We ran r2SCAN+rVV10 on cubic LiCl(100) with a wolframite InNbO4(110) overlayer, coincidence cell 2 and found that its work of separation is 0.686 J/m², its shortest distance across is 1.88 Å and its interface dipole is -0.717 eV.
When hexagonal K3P(0001) with a CaCu5-type YCo5(0001) overlayer is calculated with r2SCAN+rVV10 (remark: this method failed a lab check: work of separation), the work of separation is 0.783 J/m².
We ran r2SCAN+rVV10 on cubic YPt3(110) with a cubic FeRh(110) overlayer and found that its work of separation is 4.51 J/m², its shortest distance across is 2.49 Å and its contact potential is 0.09 eV.
We ran r2SCAN+rVV10 on HfO2(010) [Pbca] with a monoclinic TaON(100) overlayer and found that its work of separation is 3.76 J/m², its shortest distance across is 2.02 Å and its interface dipole is 0.698 eV.